1. Ru$_3$NiGe$_4$ (Pm, no. 6): r2SCAN meta-GGA mean distance from the Ru site to its 10 nearest neighbours 2.692 Å